VZn$_{2}$O$_{4}$ (space group Imma), T = 300 K
functional: r²SCAN+U
median free path (heat carriers): 53 nm
median speed (heat carriers): 3.3 km/s
median lifetime (heat carriers): 13 ps

4H-Ge, T = 600 K
functional: r²SCAN
median free path (heat carriers): 98 nm
median speed (heat carriers): 2.8 km/s
median lifetime (heat carriers): 38 ps

Mg$_{2}$Na$_{3}$P$_{5}$O$_{16}$ (space group P2/c), T = 600 K
functional: r²SCAN
median free path (heat carriers): 2.8 nm
median speed (heat carriers): 2.5 km/s
median lifetime (heat carriers): 1.1 ps

InPS4 (space group I-4), at 300 K
functional: r²SCAN
median free path (heat carriers): 43 nm
median speed (heat carriers): 2.0 km/s
median lifetime (heat carriers): 20 ps

TiMnTeO$_{6}$ (space group P-31c), T = 300 K
functional: r²SCAN+U
median free path (heat carriers): 23 nm
median speed (heat carriers): 3.2 km/s
median lifetime (heat carriers): 7.5 ps

AlZn$_{2}$AgO$_{4}$ (space group I-42m), T = 300 K
functional: r²SCAN
median free path (heat carriers): 13 nm
median speed (heat carriers): 2.0 km/s
median lifetime (heat carriers): 7.4 ps

As$_{2}$SeS$_{2}$ (space group P2$_{1}$/c), T = 300 K
functional: r²SCAN+rVV10
median free path (heat carriers): 28 nm
median speed (heat carriers): 1.7 km/s
median lifetime (heat carriers): 14 ps

GaCrGeO6 (space group P42nm), at 300 K
functional: r²SCAN+U
median free path (heat carriers): 27 nm
median speed (heat carriers): 4.4 km/s
median lifetime (heat carriers): 5.4 ps